Na5Dy4Si4O16F [I-4]
functional: r²SCAN shifted to the HSE06 gap
zero-frequency electronic refractive index: 1.70
ε$_{inf}$: 2.87
refractive index at 589 nm: 1.71
birefringence in the long-wavelength limit: 0.007
Δn at 589 nm: 0.007
reciprocal dispersive power: 63

Ca3Al2TiO8 [P21]
functional: r²SCAN shifted to the HSE06 gap
zero-frequency electronic refractive index: 1.90
ε$_{inf}$: 3.60
refractive index at 589 nm: 1.93
birefringence in the long-wavelength limit: 0.031
Δn at 589 nm: 0.034
reciprocal dispersive power: 35

Co$_{3}$OF$_{5}$ [#2]
functional: r²SCAN+U shifted to the HSE06 gap
zero-frequency electronic refractive index: 1.83
ε$_{inf}$: 3.33
refractive index at 589 nm: 1.97
birefringence in the long-wavelength limit: 0.485
Δn at 589 nm: 0.745
photon energy at which the direct absorption coefficient reaches 1 μm⁻¹: 2.71 eV

CaYCuTe3 [P21/m]
functional: r²SCAN+rVV10 shifted to the HSE06 gap
zero-frequency electronic refractive index: 2.85
ε$_{inf}$: 8.11
refractive index at 589 nm: 3.30
birefringence in the long-wavelength limit: 0.113
Δn at 589 nm: 0.293
photon energy at which the direct absorption coefficient reaches 1 μm⁻¹: 1.99 eV

TaK$_{2}$Cl$_{4}$F$_{2}$ [#12]
functional: r²SCAN+rVV10 shifted to the HSE06 gap
zero-frequency electronic refractive index: 1.70
ε$_{inf}$: 2.89
refractive index at 589 nm: 1.74
birefringence in the long-wavelength limit: 0.115
Δn at 589 nm: 0.149
photon energy at which the direct absorption coefficient reaches 1 μm⁻¹: 2.82 eV

BaHoFe2O5 [Pmma]
functional: r²SCAN+U shifted to the HSE06 gap
zero-frequency electronic refractive index: 2.17
ε$_{inf}$: 4.70
refractive index at 589 nm: 2.28
birefringence in the long-wavelength limit: 0.064
Δn at 589 nm: 0.114
photon energy at which the direct absorption coefficient reaches 1 μm⁻¹: 2.34 eV

ZrRb$_{3}$F$_{7}$ [#8]
functional: r²SCAN shifted to the HSE06 gap
zero-frequency electronic refractive index: 1.43
ε$_{inf}$: 2.05
refractive index at 589 nm: 1.44
birefringence in the long-wavelength limit: 0.002
Δn at 589 nm: 0.002
reciprocal dispersive power: 87
measured: ZrRb3F7 (phase not stated): refractive index = 1.424 (at 589 nm)

Li2ScTiO4 [Imm2]
functional: r²SCAN+U shifted to the HSE06 gap
zero-frequency electronic refractive index: 2.04
ε$_{inf}$: 4.15
refractive index at 589 nm: 2.12
birefringence in the long-wavelength limit: 0.050
Δn at 589 nm: 0.084
photon energy at which the direct absorption coefficient reaches 1 μm⁻¹: 3.20 eV

Cs2NpF8 [I4/mmm]
functional: r²SCAN shifted to the HSE06 gap
zero-frequency electronic refractive index: 1.48
ε$_{inf}$: 2.20
refractive index at 589 nm: 1.51
birefringence in the long-wavelength limit: 0.016
Δn at 589 nm: 0.019
reciprocal dispersive power: 32

ordered Hf$_{0.75}$Ti$_{0.25}$O$_{2}$ [#121]
functional: r²SCAN shifted to the HSE06 gap
zero-frequency electronic refractive index: 2.14
ε$_{inf}$: 4.59
refractive index at 589 nm: 2.18
birefringence in the long-wavelength limit: 0.104
Δn at 589 nm: 0.113
reciprocal dispersive power: 41

Y$_{2}$CaSi$_{2}$S$_{8}$ [#9]
functional: r²SCAN shifted to the HSE06 gap
zero-frequency electronic refractive index: 2.30
ε$_{inf}$: 5.29
refractive index at 589 nm: 2.39
birefringence in the long-wavelength limit: 0.048
Δn at 589 nm: 0.051
reciprocal dispersive power: 19

CdC$_{6}$O$_{4}$Cl$_{2}$·3H$_{2}$O [#15]
functional: r²SCAN+rVV10 shifted to the HSE06 gap
zero-frequency electronic refractive index: 1.87
ε$_{inf}$: 3.50
refractive index at 589 nm: 2.03
birefringence in the long-wavelength limit: 0.399
Δn at 589 nm: 0.559
photon energy at which the direct absorption coefficient reaches 1 μm⁻¹: 2.27 eV